r2SCAN, for the best-conducting or the mean polarisation predicts that intermetallic ThZn2 [P6/mmm] (remark: above a zero of ε1 at 1.22 eV that is too damped to count) has a first plasmon energy Ep (best-conducting or mean polarisation) of 13.59 eV.
r2SCAN+rVV10, for the best-conducting or the mean polarisation gives magnesium gallium nitride (Mg2Ga2N) [P-3m1] (wavelength: 376, thickness: 10) a first plasmon energy Ep (best-conducting or mean polarisation) of 12.88 eV.
r2SCAN, for the best-conducting or the mean polarisation gives Na2Mg11Ga6 [R-3m] a first plasmon energy Ep (best-conducting or mean polarisation) of 12.16 eV.
r2SCAN+rVV10, for the best-conducting or the mean polarisation gives strontium tantalum oxide (Sr2TaO4) [I4/mmm] a first plasmon energy Ep (best-conducting or mean polarisation) of 2.15 eV.
r2SCAN, for the best-conducting or the mean polarisation predicts that intermetallic KBi [Pmma] (remark: above a zero of ε1 at 0.86 eV that is too damped to count) has a first plasmon energy Ep (best-conducting or mean polarisation) of 3.64 eV.
PBE, for the best-conducting or the mean polarisation gives zirconium trichloride [P63/mcm] (wavelength: 633, thickness: 10) a first plasmon energy Ep (best-conducting or mean polarisation) of 2.16 eV.
r2SCAN, for the best-conducting or the mean polarisation predicts that lithium magnesium palladium germanide (Li3MgPd2Ge2) [P3m1] (remark: above a zero of ε1 at 3.40 eV that is too damped to count) has a first plasmon energy Ep (best-conducting or mean polarisation) of 14.76 eV.
r2SCAN, for the best-conducting or the mean polarisation gives strontium copper germanide (SrCuGe) [P-6m2] (remark: above a zero of ε1 at 0.94 eV that is too damped to count) a first plasmon energy Ep (best-conducting or mean polarisation) of 3.11 eV.